Calculated properties

When HgCdS2 (P3m1) is calculated with SevenNet-0 (machine-learned potential), the unit cell volume is 320.6 Å³ and the number of atoms in the cell is 12.